We ran r2SCAN with HSE06 band edges on the H_{i} defect in AlTaO4 (I4_1md, No. 109) (in the growth that favours it most) and found that its formation energy with Fermi level at valence band top (charge +1) is -1.78 eV, its formation energy with Fermi level at valence band top (charge 0) is 1.87 eV and its formation energy with Fermi level at valence band top (charge -1) is 6.13 eV.
We ran r2SCAN+rVV10 with HSE06 band edges on the N_{Se} defect in SrAl2Se4 (Cccm, No. 66) (site 8l at 0.24 0.92 0, in the growth that favours it most) and found that its formation energy with Fermi level at valence band top (charge +2) is 2.86 eV, its formation energy with Fermi level at valence band top (charge +1) is 2.80 eV, its formation energy with Fermi level at valence band top (charge 0) is 3.42 eV and its formation energy with Fermi level at valence band top (charge -1) is 4.27 eV.
We ran r2SCAN with HSE06 band edges on the F_{O} defect in pyrite-type ZnO2 (in equilibrium with the phases into which the crystal would decompose) (remark: further charges may be stable) and found that its formation energy with Fermi level at valence band top (charge 0) is 0.66 eV and its formation energy with Fermi level at valence band top (charge -1) is 1.87 eV.
We ran r2SCAN with HSE06 band edges on the V_{O} defect in Ga2GeO5 (Cmcm, No. 63) (site 8f at 0 0.31 0.59, in the growth that favours it most) and found that its formation energy with Fermi level at valence band top (charge +2) is -4.97 eV.
When the V_{O} defect in ilmenite-type ZnGeO3 (R-3, No. 148) (in the growth that favours it most) is calculated with r2SCAN with HSE06 band edges (remark: further charges may be stable), the formation energy with Fermi level at valence band top (charge +2) is -4.00 eV, the formation energy with Fermi level at valence band top (charge +1) is -0.79 eV and the formation energy with Fermi level at valence band top (charge 0) is 2.14 eV.
We ran r2SCAN with HSE06 band edges on Cl on Se's site in YSeF (P21/m) (site 2e at 0.16 0.25 0.99, in the growth that favours it most) (remark: further charges may be stable) and found that its formation energy with Fermi level at valence band top (charge +1) is -1.86 eV.
We ran r2SCAN+rVV10 with HSE06 band edges on P on S's site in 3R-WS2 (R3m) (site 3a at 0 0 0.42, in the growth that favours it most) and found that its formation energy with Fermi level at valence band top (charge 0) is 1.14 eV and its formation energy with Fermi level at valence band top (charge -1) is 1.23 eV.
We ran r2SCAN with HSE06 band edges on the S_{O} defect in monoclinic Y2O3 (C2/m, No. 12) (site 2a at 0 0 0, in the growth that favours it most) (remark: further charges may be stable) and found that its formation energy with Fermi level at valence band top (charge +4) is -2.55 eV, its formation energy with Fermi level at valence band top (charge +3) is -1.00 eV, its formation energy with Fermi level at valence band top (charge +2) is -0.48 eV, its formation energy with Fermi level at valence band top (charge +1) is 0.36 eV, its formation energy with Fermi level at valence band top (charge 0) is 1.24 eV and its formation energy with Fermi level at valence band top (charge -1) is 6.58 eV.
When Mn on Zn's site in Ca2ZnN2 (I4/mmm) (in the growth that favours it most) is calculated with r2SCAN with HSE06 band edges (remark: further charges may be stable), the formation energy with Fermi level at valence band top (charge -1) is 1.99 eV and the formation energy with Fermi level at valence band top (charge -2) is 4.05 eV.
We ran r2SCAN with HSE06 band edges on the F_{O} defect in Ba2LaTaO6 (C2/m, No. 12) (site 4i at 0.27 0 0.2, in the growth that favours it most) (remark: further charges may be stable) and found that its formation energy with Fermi level at valence band top (charge +1) is -3.38 eV, its formation energy with Fermi level at valence band top (charge 0) is 1.46 eV and its formation energy with Fermi level at valence band top (charge -1) is 7.13 eV.
We ran r2SCAN with HSE06 band edges on the Li_{i} defect in c-Zr3N4 (in equilibrium with the phases into which the crystal would decompose) and found that its formation energy with Fermi level at valence band top (charge +1) is 3.37 eV and its formation energy with Fermi level at valence band top (charge 0) is 4.92 eV.
When the V_{Si} defect in wurtz-stannite Cu2HgSiS4 (in the growth that favours it most) is calculated with r2SCAN with HSE06 band edges, the formation energy with Fermi level at valence band top (charge -4) is 7.96 eV.
When the H_{i} defect in Ca2Al2Hf2O9 (Pbcn, No. 60) (in the growth that favours it most) is calculated with r2SCAN with HSE06 band edges (remark: further charges may be stable), the formation energy with Fermi level at valence band top (charge +1) is -2.24 eV and the formation energy with Fermi level at valence band top (charge -1) is 6.50 eV.
We ran r2SCAN with HSE06 band edges on interstitial H in K2Na4Be2O5 (P42/mnm) (in the growth that favours it most) and found that its formation energy with Fermi level at valence band top (charge +1) is -1.15 eV and its formation energy with Fermi level at valence band top (charge -1) is 4.77 eV.
We ran r2SCAN+rVV10 with HSE06 band edges on Ce on Cd's site in MgCd4S5 (I-4) (in the growth that favours it most) (remark: further charges may be stable) and found that its formation energy with Fermi level at valence band top (charge +2) is -0.59 eV and its formation energy with Fermi level at valence band top (charge +1) is -0.48 eV.
We ran r2SCAN with HSE06 band edges on the F_{O} defect in Ba3Al(BO3)3 (R-3, No. 148) (site 18f at 0.02 0.26 0.19, in the growth that favours it most) and found that its formation energy with Fermi level at valence band top (charge +1) is -2.41 eV.
We ran r2SCAN with HSE06 band edges on the Sn_{Cu} defect in stannite Cu2CdSnSe4 (I-42m, No. 121) (in the growth that favours it most) (remark: further charges may be stable) and found that its formation energy with Fermi level at valence band top (charge +3) is 0.44 eV, its formation energy with Fermi level at valence band top (charge +2) is 0.61 eV, its formation energy with Fermi level at valence band top (charge +1) is 0.96 eV and its formation energy with Fermi level at valence band top (charge 0) is 1.56 eV.
We ran r2SCAN with HSE06 band edges on N vacancy in Ba4B2ON4 (Cmce) (in the growth that favours it most) (remark: further charges may be stable) and found that its formation energy with Fermi level at valence band top (charge +1) is -1.68 eV, its formation energy with Fermi level at valence band top (charge 0) is 1.48 eV, its formation energy with Fermi level at valence band top (charge -1) is 4.92 eV, its formation energy with Fermi level at valence band top (charge -2) is 8.63 eV and its formation energy with Fermi level at valence band top (charge -3) is 12.79 eV.
When Mn on Li's site in ilmenite-type LiNbO3 (R-3) (in the growth that favours it most) is calculated with r2SCAN with HSE06 band edges (remark: further charges may be stable), the formation energy with Fermi level at valence band top (charge -1) is 5.30 eV, the formation energy with Fermi level at valence band top (charge -2) is 9.85 eV, the formation energy with Fermi level at valence band top (charge -3) is 14.52 eV and the formation energy with Fermi level at valence band top (charge -4) is 19.78 eV.
When Fe on Sc's site in BiScO3 (R3c) (in the growth that favours it most) is calculated with r2SCAN with HSE06 band edges (remark: further charges may be stable), the formation energy with Fermi level at valence band top (charge +2) is -2.01 eV, the formation energy with Fermi level at valence band top (charge -1) is 3.25 eV, the formation energy with Fermi level at valence band top (charge -2) is 7.39 eV and the formation energy with Fermi level at valence band top (charge -3) is 10.86 eV.
When the Mn_{Ge} defect in Ag2CdGeTe2Se2 (C2, No. 5) (in the growth that favours it most) is calculated with r2SCAN+rVV10 with HSE06 band edges (remark: further charges may be stable), the formation energy with Fermi level at valence band top (charge -1) is 1.47 eV and the formation energy with Fermi level at valence band top (charge -2) is 2.38 eV.
We ran r2SCAN+rVV10 with HSE06 band edges on F on Se's site in Zr3Sn2Se8 (C2/m) (site 4i at 0.38 0 0.56, in the growth that favours it most) and found that its formation energy with Fermi level at valence band top (charge +1) is -0.11 eV and its formation energy with Fermi level at valence band top (charge 0) is 0.78 eV.
When the Li_{Ge} defect in Li4GeO4 (Cmcm, No. 63) (in the growth that favours it most) is calculated with r2SCAN with HSE06 band edges, the formation energy with Fermi level at valence band top (charge -2) is 9.37 eV and the formation energy with Fermi level at valence band top (charge -3) is 14.29 eV.
We ran r2SCAN with HSE06 band edges on Si on N's site in Sr5Mo2N7 (P-1) (site 2i at 0.03 0.55 0.82, in the growth that favours it most) and found that its formation energy with Fermi level at valence band top (charge +1) is 2.77 eV, its formation energy with Fermi level at valence band top (charge 0) is 2.90 eV and its formation energy with Fermi level at valence band top (charge -1) is 3.74 eV.